tetragonal Y2ZnAl in P4/mmm
functional: DFT (PBEsol)
unit-cell volume (Z = 1): 89.09 Å³
volume per atom: 22.27 Å³

Ta2GaC MAX phase in P6_3/mmc
functional: MACE-MPA-0 (machine-learned potential)
volume of the conventional unit cell: 115.6 Å³
number of atoms in the cell: 8

trigonal Y18FeMo5O36 in P-3
functional: r²SCAN+U
volume of the conventional unit cell (Z = 1): 847.2 Å³

cubic LaPb3 in Pm-3m
functional: PET-OMat-S (machine-learned potential)
unit cell volume: 123.7 Å³
number of formula units Z: 1

orthorhombic Co2ZrSi6 in Immm
functional: DFT (PBEsol)
unit cell volume (Z = 2): 252.8 Å³

SrCo2Ge2 in I4/mmm
functional: DFT (r2SCAN)
conventional cell volume (Z = 2): 174.5 Å³

orthorhombic MgZnS2 in Pna2_1
functional: DFT (r2SCAN)
cell volume V: 337.9 Å³
number of formula units Z: 4
volume per atom: 21.12 Å³

delta-TiH2
functional: DFT (PBE)
unit cell volume: 86.60 Å³
number of formula units Z: 4